formula, symmetry, case, functional, remark, result
AuCu₄, I4/m, -, DFT-r2SCAN, -, elastic constant C11 209 GPa; elastic constant C12 123 GPa; elastic constant C13 149 GPa; elastic constant C33 188 GPa; elastic constant C44 72.7 GPa; elastic constant C66 42.2 GPa
Gd5C2Cl9, P21/c, -, DFT-r2SCAN, the magnetic order is undecided, magnetic moment 0.44 μ_B/atom
BWO, Aea2, free holes, HSE06 + spin-orbit coupling, -, thermoelectric power at room temperature and a carrier density of 1e+19 cm⁻³ 536 μV/K; thermoelectric power at room temperature and a carrier density of 1e+20 cm⁻³ 339 μV/K; thermoelectric power at room temperature and a carrier density of 1e+21 cm⁻³ 151 μV/K
beta1-F₆K₂Th, -, -, r2SCAN+rVV10, -, shear elastic modulus 24 GPa; Young's modulus 62 GPa
AlMnNb₆, Pm-3, -, DFT-r2SCAN, -, on-site magnetic moment m_Nb -0.25 μ_B; on-site magnetic moment m_Mn 3.19 μ_B
Mo₂W, Fmmm, -, DFT-r2SCAN, -, elastic constant C44 170 GPa; elastic constant C55 120 GPa; elastic constant C66 122 GPa
Ba₂BiPt₄Sb₃, P-4m2, -, r2SCAN+rVV10, -, g(E_F) 0.47 per eV per atom
CoGa₅Sc₃, P-62m, -, DFT-r2SCAN, -, "unscreened plasma frequency 3.14 eV; rms band velocity at the Fermi level 4.39 ×10⁵ m/s; resistivity–mean free path product (ρλ) 22.8 ×10⁻¹⁶ Ω m²; ω_p,min 3.13 eV; highest plasma frequency ω_p in any direction 3.15 eV; ρλ product along the best axis 21.8 ×10⁻¹⁶ Ω m²"
AsGaLa₂Ni₂, P-6m2, -, DFT-PBEsol, -, frequency of the lowest Γ-point optical mode (negative values denote imaginary frequencies) 49.35 cm⁻¹; phonon-induced electrical resistivity parallel to the basal plane at room temperature 64.14 μΩ-cm; c-axis ρ_e-ph at room temperature 181.7 μΩ-cm; electron-phonon coupling strength λ 0.725; electron MFP at room temperature 2.508 nm
CuPSe₅Ti, P-1, native Cu interstitial, r2SCAN+rVV10 with HSE06 band edges, -, PL band width W(300 K) for hole capture by the 0 state 0.25 eV
SScY, Pmmn, -, DFT-r2SCAN, -, "unscreened plasma frequency 2.76 eV; rms band velocity at the Fermi level 3.34 ×10⁵ m/s; resistivity–mean free path product (ρλ) 22.9 ×10⁻¹⁶ Ω m²; ω_p,min 1.93 eV; highest plasma frequency ω_p in any direction 3.31 eV; ρλ product along the best axis 16.7 ×10⁻¹⁶ Ω m²"
C₁₂H₁₂Ag₂CoN₈, P-42₁c, -, DFT-HSE06, -, calculated band gap E_g 4.43 eV
Ca4Ni2RuC5, C2/m, -, DFT-r2SCAN, the magnetic order is undecided, maximum local magnetic moment 0.14 μ_B; spontaneous magnetization 0.02 T; magnitude of the spin polarization at the Fermi level 11 %; energy of the lowest non-ferromagnetic order relative to the ferromagnetic state -1 meV per magnetic atom
MgPd14In, P4/mmm, -, DFT-r2SCAN, -, principal EFG component V_zz at the Mg site -0.20 ×10²¹ V/m²; η of the EFG at Mg 0.00; Mg quadrupolar coupling constant C_Q (absolute value) 0.974 MHz; highest NQR transition frequency for Mg 0.292 MHz; principal EFG component V_zz at the In site -0.51 ×10²¹ V/m²; η of the EFG at In 0.00
La₃S₂Sn, Immm, -, r2SCAN+rVV10, -, Re(ε) at 633 nm 4.2; imaginary permittivity ε″ at 633 nm 8.9
Ti₇₀Zr₂₂Cu₈ metallic glass, -, -, DFT-r2SCAN, a learned potential made the glass, "vibrational specific heat (harmonic, T = 500 K) 0.416 J g⁻¹ K⁻¹; vibrational specific heat (harmonic, T = 600 K) 0.419 J g⁻¹ K⁻¹"
Ag₂In₃La, C2/m, -, DFT-r2SCAN, -, La 5d projected DOS at the Fermi level (states/eV per La atom) 0.81; La 4f projected DOS at the Fermi level (states/eV per La atom) 0.10; Ag 4d projected DOS at the Fermi level (states/eV per Ag atom) 0.048; In 5s projected DOS at the Fermi level (states/eV per In atom) 0.049; In 5p projected DOS at the Fermi level (states/eV per In atom) 0.34
Ni₂PtRu, P4/mmm, -, DFT-r2SCAN, -, d_NN(Ni–Ru) 2.54 Å; d_NN(Ni–Pt) 2.63 Å
AlF₆InMn, P312, -, r2SCAN+U, -, principal EFG component V_zz at the Mn site 3.41 ×10²¹ V/m²; η of the EFG at Mn 0.00; Mn quadrupolar coupling constant C_Q (absolute value) 27.2 MHz; highest NQR transition frequency for Mn 8.16 MHz; principal EFG component V_zz at the In site -2.38 ×10²¹ V/m²; η of the EFG at In 0.00
TlLa2VMo2O12, C2/c, -, "r2SCAN, from the elastic constants", -, longitudinal elastic wave velocity of the polycrystalline aggregate 4.67 km s⁻¹; polycrystalline shear wave velocity v_s 2.31 km s⁻¹; Debye temperature θ_D calculated from elastic constants 312 K
Ca₂Rh₄Sb₃Sn, P-4m2, -, DFT-r2SCAN, -, electronic density of states N(E_F) with SO coupling 0.49 per eV per atom
CuO₈Sb₂Sr₂, C2/m, -, DFT-r2SCAN, -, avg. NN distance at the Sb site (4 neighbors) 1.887 Å
Cs₃GeTe₃, C2/c, -, r2SCAN+rVV10, -, E_hull 0.0 meV atom⁻¹; crystal binding energy relative to isolated atoms 3.00 eV per atom; ρ_calc 4.65 g/cc; ΔH_f (incl. SOC) -1.009 eV per atom
SrHfS3, Pmc21, -, DFT-r2SCAN, -, m_e* along a 0.22 m_0; m_e*[010] 0.45 m_0; effective electron mass in the c direction 0.47 m_0